orthorhombic Si₆C₅Sn (space group Pmm2) by DFT-r2SCAN => conventional cell volume (12 atoms) 145.7 Å³, volume per atom 12.14 Å³
trigonal Zr₃Ta₈C₇ (space group P3̄m1) by DFT-r2SCAN => volume of the conventional unit cell 244.1 Å³, number of formula units Z 1
HfGa2Al (space group P4/mmm) by DFT-r2SCAN => unit cell volume (4 atoms) 66.84 Å³, volume per atom 16.71 Å³
RbSmO2 (space group R-3m) by r2SCAN+rVV10 => volume of the unit cell (hexagonal axes, 12 atoms) 215.9 Å³, volume per atom 17.99 Å³
rhombohedral RbZn₄P₃ (space group R3̄m) by PBEsol+D3(BJ) => cell volume (hexagonal axes, Z = 3) 463.3 Å³, volume per atom 19.30 Å³
orthorhombic TlPdBr₃ (space group Pmma) by r2SCAN+rVV10 => unit cell volume 274.6 Å³, number of atoms in the cell 10
β-magnesium silver antimonide (space group P4/nmm) by rMS-RPBEl => conventional cell volume (Z = 2) 134.4 Å³
Sc3Pd2Al4 (space group P-6) by rMS-RPBEl => unit cell volume (Z = 1) 163.8 Å³
monoclinic HfSc₅Ru₈In₂ (space group P2/m) by DFT-HSE06 => unit cell volume 260.4 Å³, number of formula units Z 1
monoclinic Cs₃SbF₆ (space group P2₁) by DFT-r2SCAN => unit-cell volume 452.0 Å³, number of formula units Z 2
tetragonal Cs₂AsF₅ (space group I4mm) by DFT-r2SCAN => cell volume V (16 atoms) 362.9 Å³, volume per atom 22.68 Å³
L12 Ni3Ge (space group Pm-3m) by DFT-r2SCAN => unit-cell volume (4 atoms) 44.08 Å³, volume per atom 11.02 Å³
trigonal silicon(IV) selenide (space group P3̄m1) by vdW-DF3-opt2 => volume of the conventional unit cell 64.87 Å³, number of atoms in the cell 3
orthorhombic zirconium disilicide (space group Fddd) by PET-MAD-S 1.6 (machine-learned potential) => cell volume 399.8 Å³, number of formula units Z 8
tetragonal KIn₂ClBr₂ (space group I4/mmm) by DFT-r2SCAN => cell volume (12 atoms) 419.5 Å³, volume per atom 34.96 Å³
trigonal Zn₂HgS₂Se (space group P3m1) by MACE-MPA-0 (machine-learned potential) => unit-cell volume (6 atoms) 140.3 Å³
Li4NbO4 (space group I4/m) by DFT-PBEsol => unit-cell volume (Z = 2) 189.8 Å³, volume per atom 10.55 Å³
CoCrMoO6 (space group P42nm) by r2SCAN+rVV10 => volume of the conventional unit cell (18 atoms) 175.7 Å³
tetragonal bismuth iron oxide (space group P4mm) by MACE-MPA-0 (machine-learned potential) (remark: not the ground state) => unit-cell volume 71.28 Å³, number of formula units Z 1, volume per atom 14.26 Å³
Mg3CdS4 (space group Cmmm) by DFT-PBEsol => conventional cell volume 288.6 Å³, number of formula units Z 2
tetragonal CsBa₄Nb₁₃O₂₂ (space group I4mm) by DFT-r2SCAN => unit cell volume 1113 Å³, number of formula units Z 2
tetragonal sodium metatantalate (space group P4/mbm) by DFT-HSE06 => unit-cell volume 119.0 Å³, number of formula units Z 2, volume per atom 11.90 Å³
PbSn4S5 (space group I4/mmm) by DFT-PBEsol => unit-cell volume 482.1 Å³, number of atoms in the cell 20, volume per atom 24.11 Å³
cubic SnPo (space group F4̄3m) by DFT-HSE06 => conventional cell volume 388.6 Å³, number of atoms in the cell 8, volume per atom 48.57 Å³